Calculated properties

1. trigonal GaIrSe3 (space group P-3m1): r²SCAN+rVV10 conventional cell volume (10 atoms) 220.6 Å³, volume per atom 22.06 Å³
2. monoclinic Hf5Zr2N2 (space group C2/m): GGA-PBEsol conventional cell volume 317.9 Å³, number of formula units Z 2
3. trigonal In6Ga6S6Te5Se (space group P31m): PBE+D3(BJ) conventional cell volume (24 atoms) 661.5 Å³
4. tetragonal TaPdAg (space group I4mm): MACE-MPA-0 (machine-learned potential) conventional cell volume 99.82 Å³, number of atoms in the cell 6, volume per atom 16.64 Å³
5. trigonal MgPb3Sn2S6 (space group P3m1): r²SCAN conventional cell volume (12 atoms) 293.2 Å³
6. rhombohedral ordered In0.5Ga2.5BAs4 (space group R3m): HISS+SOC conventional cell volume (hexagonal axes) 997.6 Å³, number of atoms in the cell 48
7. trigonal CsSnSbBr6 (space group P312): GGA-PBEsol conventional cell volume 378.8 Å³, number of atoms in the cell 9
8. cubic ordered Mg0.25Cd0.75O (space group P-43m): r²SCAN conventional cell volume (8 atoms) 121.4 Å³, volume per atom 15.18 Å³
9. Cd3Hf5O13 (space group R-3): r²SCAN conventional cell volume (hexagonal axes, Z = 6) 1599 Å³
10. K2CdSnS4 (space group C2): GGA-PBEsol conventional cell volume (16 atoms) 447.6 Å³, volume per atom 27.97 Å³
11. monoclinic Mo3SSe4Te (space group Cm): PET-OMat-S+D3(BJ) (machine-learned potential) conventional cell volume (Z = 2) 363.3 Å³, volume per atom 20.18 Å³
12. monoclinic C14H15N3OS (space group P2_1): r²SCAN+rVV10 conventional cell volume 615.4 Å³, number of formula units Z 2
13. RhCu2Al3 (space group P4/mmm): vdW-DF-C09 conventional cell volume 79.35 Å³, number of atoms in the cell 6
14. rhombohedral Lu4V3ReO14 (space group R-3m): r²SCAN+U conventional cell volume (hexagonal axes, 66 atoms) 743.8 Å³
15. rhombohedral Mo4Ir15P (space group R-3m): r²SCAN conventional cell volume (hexagonal axes) 858.0 Å³, number of formula units Z 3, volume per atom 14.30 Å³
16. GeSi5 (space group C222): GFN1-xTB (tight binding) conventional cell volume 536.9 Å³, number of atoms in the cell 24